DFT-PBEsol run on BPS3O (P1) finished: volume of the unit cell = 100.6 Å³, number of atoms in the cell = 6
DFT-r2SCAN run on LaNiAuGa (R3m) finished: unit cell volume (hexagonal axes) = 245.4 Å³, number of formula units Z = 3
DFT-r2SCAN run on AlNb4C3 MAX phase finished: unit cell volume = 207.5 Å³, number of formula units Z = 2
DFT-PBEsol run on LiNaB2Br8 (Amm2) finished: volume of the conventional unit cell = 756.9 Å³, number of formula units Z = 2, volume per atom = 31.54 Å³
optB86b-vdW run on PNH3I3 (Cm) finished: volume of the unit cell = 356.6 Å³, number of atoms in the cell = 16
vdW-DF-C09 run on RhCdCl6 (R-3) finished: unit cell volume (hexagonal axes) = 501.9 Å³, number of atoms in the cell = 24
DFT-r2SCAN run on layered perovskite Ti3La2K2O10 finished: cell volume = 447.8 Å³, number of atoms in the cell = 34
MACE-MPA-0 (machine-learned potential) run on GaNaTe2 (P-4m2) finished: volume of the unit cell = 142.6 Å³, number of atoms in the cell = 4, volume per atom = 35.65 Å³
DFT-r2SCAN run on TlPrS2O8 (R-3) finished: unit-cell volume (hexagonal axes) = 568.4 Å³, number of atoms in the cell = 36
PBEsol+D3(BJ) run on CdAg2Au (P-3m1) finished: unit cell volume = 66.83 Å³, number of formula units Z = 1
r2SCAN+rVV10 run on PtWS3Se (P3m1) finished: volume of the unit cell (Z = 1) = 116.5 Å³, volume per atom = 19.42 Å³
DFT-r2SCAN run on Zn5CdMgSe7 (R3m) finished: volume of the unit cell (hexagonal axes, Z = 3) = 1010 Å³
DFT (LDA) run on Mo3Se2Te4 (P3m1) finished: unit cell volume = 209.6 Å³, number of atoms in the cell = 9, volume per atom = 23.29 Å³
SevenNet-0 (machine-learned potential) run on AlMoNbTi (P4mm) finished: unit cell volume (4 atoms) = 65.97 Å³
DFT-HSE06 run on potassium hexafluorogallate (K3GaF6) (I4/m) finished: cell volume = 330.3 Å³, number of atoms in the cell = 20
rev-vdW-DF2 run on Al2Ba (Fd-3m) finished: cell volume (24 atoms) = 623.9 Å³, volume per atom = 26.00 Å³